Calculated properties

| compound | space group | method | result |
|---|---|---|---|
| AgC2S2O6F6 | P-1 | r2SCAN+rVV10 | out-of-plane distance between a layer's outermost nuclei 8.29 angstrom; center-to-center distance between adjacent layers in the bulk 10.58 angstrom; shortest distance between atoms in adjacent layers 2.90 angstrom |
| ZnC2S2O6F6 | R-3 | r2SCAN+rVV10 | out-of-plane distance between a layer's outermost nuclei 7.77 angstrom; single-layer strain on separation from the parent crystal 0.0 %; center-to-center distance between adjacent layers in the bulk 10.22 angstrom; shortest distance between atoms in adjacent layers 2.93 angstrom |
| Ir(SH)S | R3m | r2SCAN+rVV10 | out-of-plane distance between a layer's outermost nuclei 3.62 angstrom; single-layer strain on separation from the parent crystal 0.0 %; center-to-center distance between adjacent layers in the bulk 5.79 angstrom; shortest distance between atoms in adjacent layers 2.13 angstrom |
| Tl2S | P31m | r2SCAN+rVV10 | out-of-plane distance between a layer's outermost nuclei 3.47 angstrom; single-layer strain on separation from the parent crystal -1.8 %; center-to-center distance between adjacent layers in the bulk 6.08 angstrom; shortest distance between atoms in adjacent layers 3.62 angstrom |